With SevenNet-l3i5 (machine-learned potential), we obtain for Nb1 O6 Pb2 Sn1 (space group P4/mmm, no. 123) a volume of the unit cell of 140.3 Å³ and a number of formula units Z of 1.